At the rev-vdW-DF2 level, Ge$_{2}$PBr (Pmn2$_{1}$) shows a volume of the unit cell (Z = 2) of 187.4 Å³.
According to PET-OMat-S+D3(BJ) (machine-learned potential), ordered Hg$_{0.4}$Zn$_{0.6}$S$_{0.4}$Te$_{0.6}$ (Imm2) has a volume of the unit cell of 540.4 Å³ and a number of atoms in the cell of 20.
At the BEEF-vdW level, Cd$_{4}$OSe$_{2}$S (Pc) shows a conventional cell volume (16 atoms) of 411.9 Å³.
At the r2SCAN+D3(BJ) level, C8H4N2O2 (P21/c) shows a volume of the conventional unit cell of 337.0 Å³ and a number of atoms in the cell of 32.
At the r2SCAN+SOC level, GaBi (R-3m) shows a cell volume V (hexagonal axes) of 161.4 Å³ and a number of atoms in the cell of 6.
At the rev-vdW-DF2 level, TaW$_{7}$ (Immm) shows a unit-cell volume of 257.7 Å³ and a number of atoms in the cell of 16.
At the r2SCAN+rVV10 level, Mo7WCr (Fmm2) shows a conventional cell volume of 544.4 Å³ and a number of atoms in the cell of 36.
At the revPBE level, CePt$_{2}$ (Fd-3m) shows a cell volume V (24 atoms) of 476.6 Å³.
At the PET-OMAD-S (machine-learned potential) level, alpha-sodium hydroxide (Cmcm) shows a unit-cell volume of 124.5 Å³ and a number of atoms in the cell of 12.
At the r2SCAN meta-GGA level, Li$_{2}$GeMoO$_{6}$ (R-3) shows a volume of the conventional unit cell (hexagonal axes, 30 atoms) of 284.2 Å³.
According to DFT-LDA, Ga$_{4}$N$_{3}$P (P-6m2) has a unit cell volume (Z = 1) of 133.9 Å³.
According to HSE12, Ag$_{2}$HgSe$_{4}$ (I4$_{1}$/a) has a cell volume (Z = 4) of 686.5 Å³.
According to r2SCANh, bismite (bismuth(III) oxide) has a cell volume of 333.4 Å³ and a number of atoms in the cell of 20.
According to DFT (PBE), EuMnO$_{2}$ (R-3m) (remark: not the ground state) has a conventional cell volume (hexagonal axes) of 162.8 Å³ and a number of atoms in the cell of 12.
According to r2SCAN meta-GGA, ScRhGe (Ima2) has a unit cell volume (36 atoms) of 588.6 Å³.
According to HSE06 hybrid DFT, Sc3Ru2Tl (P4/mmm) has a volume of the unit cell (6 atoms) of 110.5 Å³ and a volume per atom of 18.42 Å³.
According to r2SCAN+rVV10, Si$_{5}$C$_{7}$ (Amm2) has a unit cell volume (24 atoms) of 319.4 Å³ and a volume per atom of 13.31 Å³.
According to r2SCAN+U, ilmenite-type magnesium titanate has a unit cell volume (hexagonal axes) of 307.8 Å³, a number of formula units Z of 6 and a volume per atom of 10.26 Å³.
According to SevenNet-0 (machine-learned potential), Fe2RuPb (Fm-3m) has a unit cell volume (16 atoms) of 244.1 Å³ and a volume per atom of 15.25 Å³.
According to r2SCAN meta-GGA, Li$_{4}$Zn$_{4}$AsP$_{3}$ (Cm) has a volume of the conventional unit cell of 368.9 Å³ and a number of formula units Z of 2.
At the PET-OMAD-S (machine-learned potential) level, Sb3AlAs4 (P3m1) shows a volume of the unit cell of 254.1 Å³ and a number of atoms in the cell of 8.
According to DFT (PBEsol), NbNi$_{3}$ (P6$_{3}$/mmc) has a cell volume (8 atoms) of 95.16 Å³.
According to r2SCAN meta-GGA, Ta48MnSi15 (P1) has a volume of the unit cell (64 atoms) of 1080 Å³.
According to MACE-MPA-0 (machine-learned potential), MoCoP (P-62m) has a unit-cell volume (9 atoms) of 106.8 Å³.
According to r2SCAN+rVV10, PtTe$_{2}$I$_{6}$ (P-1) has a volume of the unit cell (18 atoms) of 680.0 Å³.
At the PET-OMat-S (machine-learned potential) level, cubic CsO$_{4}$Cl (F-43m) shows a unit cell volume (Z = 4) of 529.6 Å³ and a volume per atom of 22.07 Å³.
At the r2SCAN meta-GGA level, Cu$_{2}$TaAl (C2/m) shows a volume of the unit cell (Z = 6) of 329.8 Å³.
According to r2SCAN meta-GGA, Al$_{5}$Bi$_{2}$As$_{2}$Sb (R3m) has a unit cell volume (hexagonal axes) of 831.9 Å³, a number of formula units Z of 3 and a volume per atom of 27.73 Å³.
At the DFT (PBE) level, LiAlB8 (Cmmm) shows a conventional cell volume (Z = 4) of 386.8 Å³.
At the MACE-MPA-0 (machine-learned potential) level, Nb$_{8}$Re (I4/mmm) shows a unit cell volume of 319.4 Å³ and a number of atoms in the cell of 18.
At the r2SCAN meta-GGA level, Mg3Ag6Ga (P21/m) shows a cell volume V of 350.8 Å³ and a number of atoms in the cell of 20.
At the HSE06+D3 level, C$_{4}$H$_{6}$N$_{2}$Te$_{2}$Ge (Pmmn) shows a unit cell volume of 527.9 Å³, a number of formula units Z of 2 and a volume per atom of 17.60 Å³.